Calculated properties

| compound | symmetry | method | remark | result |
|---|---|---|---|---|
| Ta2Pd8Al | Immm | r2SCAN | - | unit cell volume 340.8 Å³; number of atoms in the cell 22 |
| Li3Y4AgSe2S6 | R-3m | r2SCAN | - | volume of the unit cell (hexagonal axes, 48 atoms) 1029 Å³; volume per atom 21.43 Å³ |
| Y2Se2Te | P-3m1 | LDA | - | volume of the conventional unit cell 135.9 Å³; number of formula units Z 1; volume per atom 27.17 Å³ |
| half-Heusler MgPtSn | - | HSE06 | - | cell volume (Z = 4) 249.2 Å³ |
| Ca2SnPF3 | P63mc | r2SCAN | - | unit cell volume (28 atoms) 507.1 Å³ |
| L12 HfRh3 | - | r²SCAN+rVV10 | - | unit cell volume (Z = 1) 59.44 Å³ |
| AgZnIn4 | I422 | r2SCAN | - | conventional cell volume 266.6 Å³; number of formula units Z 2 |
| delafossite ScCuO2 | R-3m | r²SCAN+D3(BJ) | - | cell volume V (hexagonal axes) 150.8 Å³; number of formula units Z 3 |
| CaCdAl4 | F-43m | PBEsol | - | volume of the unit cell (24 atoms) 482.1 Å³ |
| NaRuO2 | C2/m | r2SCAN | - | unit-cell volume 86.08 Å³; number of atoms in the cell 8 |
| Sc4Ru3Pt | R-3m | r2SCAN | - | cell volume V (hexagonal axes, Z = 3) 396.0 Å³; volume per atom 16.50 Å³ |
| AuGa2 | Fm-3m | LDA | - | conventional cell volume (Z = 4) 220.4 Å³; volume per atom 18.37 Å³ |
| Ta3Hf4ZrSi8 | Pmm2 | PBE | - | volume of the conventional unit cell (16 atoms) 272.7 Å³; volume per atom 17.04 Å³ |
| TiTa2NbCo8 | R3m | MACE-MPA-0 (machine-learned potential) | - | volume of the conventional unit cell (hexagonal axes) 456.8 Å³; number of formula units Z 3 |
| MoNiSi | F-43m | rSCAN | - | unit cell volume (12 atoms) 173.2 Å³; volume per atom 14.43 Å³ |
| LuRe2 | P63/mmc | PET-OMat-S (machine-learned potential) | - | unit cell volume (Z = 4) 218.9 Å³ |
| BaW2O6 | Cmcm | HSE06 | - | cell volume V 502.2 Å³; number of atoms in the cell 36 |
| MgCdS2 | P3m1 | RPBE | - | volume of the unit cell 101.4 Å³; number of formula units Z 1 |
| TiVW2N2 | C2 | PET-OMat-S (machine-learned potential) | - | unit cell volume (Z = 2) 143.0 Å³ |
| K2NiF4-type Sr2ZrO4 | - | rigid-ion Morse (force field) | - | conventional cell volume 221.7 Å³; number of atoms in the cell 14 |
| MnFeSn4 | I422 | r²SCAN+rVV10 | - | unit cell volume 236.6 Å³; number of atoms in the cell 12 |
| CuPbAlAs2 | Pmmm | LDA | doubtful | volume of the unit cell (Z = 1) 123.8 Å³ |
| LaAu5 | F-43m | r2SCAN | - | cell volume V (Z = 4) 489.4 Å³; volume per atom 20.39 Å³ |
| Nb2P | Pnma | PBEsol | - | volume of the unit cell (12 atoms) 185.5 Å³ |
| Sn4P7N | R3 | MACE-MPA-0 (machine-learned potential) | - | unit cell volume (hexagonal axes) 735.5 Å³; number of atoms in the cell 36; volume per atom 20.43 Å³ |
| lanthanum oxide chloride | P4/nmm | PBEsol+D3 | - | unit cell volume 112.0 Å³; number of formula units Z 2 |
| BaCu2(PO4)2 | P-1 | r²SCAN+U | - | unit cell volume (52 atoms) 728.0 Å³; volume per atom 14.00 Å³ |
| PdNi | R-3m | MEAM (force field) | - | unit cell volume (hexagonal axes, 6 atoms) 79.11 Å³; volume per atom 13.19 Å³ |
| BaSr2TeS2 | Cc | PBEsol | - | unit cell volume 757.0 Å³; number of formula units Z 4 |
| Ag2VPO6 | C2/m | HSE06 | - | cell volume V (40 atoms) 504.2 Å³ |
| CuMg14BS16 | Cm | r²SCANh | - | volume of the unit cell 1372 Å³; number of formula units Z 2; volume per atom 21.44 Å³ |
| Li3Rh3GeO8 | R-3m | r2SCAN | - | cell volume (hexagonal axes, Z = 3) 446.4 Å³ |